Computed values

rhombohedral ZrTe2 (zirconium ditelluride) (R-3m), atomically thin sheet, 1 layer; HSEsol+SOC; calculated band gap 0.0 eV
BaPdAlIn (R3m); HSE; volume 27 Å³ per atom
monoclinic CoRhS4 (P21/c); r²SCAN; magnetisation 0.26 T; spin polarisation at Fermi level 72 %
monoclinic Sr2MgAg2 (C2/c); r²SCAN; mean Bader basin volume (Sr) 23.1 Å³; mean Bader basin volume (Mg) 20.5 Å³; mean Bader basin volume (Ag) 40.2 Å³